Computed values

CaSi on an InAlAs2(001) substrate | r²SCAN with HSE06 band edges (remark: this method failed a lab check: a barrier's change between two contacts on one III–V crystal; this method failed a lab check: a barrier's change between two nitrides or other such compounds on Si or Ge) | Φ_Bn: 0.0952 eV | Φ_Bp: 1.26 eV
cubic SiC2N4(111) contacted by orthorhombic PtSi(100) | r²SCAN+rVV10 with HSE06 band edges (remark: this method failed a lab check: a barrier's change between two metals on one substrate) | Φ_Bn: 2.64 eV | Φ_Bp: 2.92 eV
Nb(110) on Al2O3(0001) (corundum structure) | r²SCAN+rVV10 with HSE06 band edges | Φ_Bn: 3.97 eV
tetragonal CdSiAs2(101) contacted by fcc Au(110) | r²SCAN+rVV10 with HSE06 band edges (remark: this method failed a lab check: a barrier's change between two metals on one substrate) | Φ_Bn: 0.981 eV | Φ_Bp: 0.472 eV
interface between Zn0.8Al0.2O1.1 and GaN | r²SCAN with hybrid band edges (remark: a learned potential made the glass; this method failed a lab check: barrier for electrons) | electron barrier from the semiconductor into the insulator: 0.036 eV
PdZn on a 4H-SiC(0001) substrate | r²SCAN with HSE06 band edges (remark: this method failed its lab check) | Φ_Bn: 1.70 eV | Φ_Bp: 1.44 eV
pyrite-type RuTe2(100) contacted by tetragonal BaNb4O6(001) | r²SCAN+rVV10 with HSE06 band edges (remark: this method failed a lab check: a barrier's change between two metals on one substrate) | Φ_Bn: -0.36 eV | Φ_Bp: 1.06 eV
SiC(110) (F-43m) contacted by C15 NdMg2(110) | r²SCAN+rVV10 with HSE06 band edges (remark: this method failed a lab check: a barrier's change between two metals on one substrate; 4f levels left out) | Φ_Bn: 0.735 eV | Φ_Bp: 1.49 eV
Ir(001)/zircon-type HfSiO4(101) interface | r²SCAN+rVV10 with HSE06 band edges | Φ_Bn: 3.88 eV
cubic Lu2O3(110) contacted by tetragonal NbP(103) | r²SCAN+rVV10 with HSE06 band edges (remark: this method failed a lab check: a barrier's change between two metals on one substrate) | Φ_Bn: 2.41 eV | Φ_Bp: 3.30 eV
tetragonal Ga2Te5(101) contacted by cubic CoSi2(111) | r²SCAN+rVV10 with HSE06 band edges (remark: this method failed a lab check: a barrier's change between two metals on one substrate) | Φ_Bn: 0.50 eV | Φ_Bp: 0.99 eV
P6/mmm ZrB2(10-11) on Pa-3 ZnSe2(110) | r²SCAN+rVV10 with HSE06 band edges (remark: this method failed a lab check: a barrier's change between two metals on one substrate) | Φ_Bn: 1.12 eV | Φ_Bp: 0.53 eV
tetragonal HfO2(001) contacted by rock-salt ThP(100) | r²SCAN+rVV10 with HSE06 band edges (remark: this method failed a lab check: a barrier's change between two metals on one substrate) | Φ_Bn: 1.35 eV | Φ_Bp: 4.95 eV
Fm-3m Al(111) on I-42d CuAlS2(101) | r²SCAN+rVV10 with HSE06 band edges (remark: this method failed a lab check: a barrier's change between two metals on one substrate) | Φ_Bn: 1.53 eV | Φ_Bp: 1.61 eV
Pb(001)/ZrO2(−111) (baddeleyite type) interface | r²SCAN+rVV10 with HSE06 band edges | Φ_Bn: 1.19 eV
I41/amd Sn(100) on Ibam SiS2(010) | r²SCAN+rVV10 with HSE06 band edges (remark: this method failed a lab check: a barrier's change between two metals on one substrate) | Φ_Bn: 1.11 eV | Φ_Bp: 2.77 eV
hexagonal K3P(10-11) contacted by cubic ScAs(100) | r²SCAN+rVV10 with HSE06 band edges (remark: this method failed a lab check: a barrier's change between two metals on one substrate) | Φ_Bn: 0.47 eV | Φ_Bp: 0.40 eV
interface between Al0.5Si0.5O1.27N0.32 and InAlAs2 | r²SCAN with hybrid band edges (remark: a learned potential made the glass; this method failed its lab check) | electron barrier from the semiconductor into the insulator: 2.315 eV | hole barrier from the semiconductor into the insulator: 3.218 eV
cubic HfO2(111) contacted by cubic LaMg(111), lattice match 3 | r²SCAN+rVV10 with HSE06 band edges (remark: this method failed a lab check: a barrier's change between two metals on one substrate) | Φ_Bn: 0.636 eV | Φ_Bp: 4.80 eV
Sb(0001)/rutile-type MgF2(101) interface | r²SCAN+rVV10 with HSE06 band edges | Φ_Bn: 3.47 eV
interface between Be0.6Nb0.4O1.6 and GaN | r²SCAN with hybrid band edges (remark: a learned potential made the glass; this method failed a lab check: barrier for electrons) | electron barrier from the semiconductor into the insulator: 1.313 eV
tetragonal Sr4P2O(001) contacted by 413 MAX phase AlTi4N3(0001) | r²SCAN+rVV10 with HSE06 band edges (remark: this method failed a lab check: a barrier's change between two metals on one substrate) | Φ_Bn: -0.13 eV | Φ_Bp: 2.03 eV
P63/mmc Be(0001) on F-43m HfPdSn(110) | r²SCAN+rVV10 with HSE06 band edges (remark: this method failed a lab check: a barrier's change between two metals on one substrate) | Φ_Bn: 0.05 eV | Φ_Bp: 0.53 eV
1L-α-In2Se3 (octahedral In down)/Ca2N interface | r²SCAN+rVV10 with HSE06 band edges (remark: the sheet didn't stay whole; this method failed a lab check: a barrier's change between two contacts, against spectra) | Φ_Bn: -0.193 eV | Φ_Bp: 1.73 eV